Simulation summary

NaCa2TcH6 [Fm-3m, No. 225] was studied in DFT (r2SCAN), where its nearest neighbours (Tc–H) equals 1.75 Å, its nearest neighbours (Na–H) equals 2.02 Å and its nearest neighbours (Ca–H) equals 2.67 Å.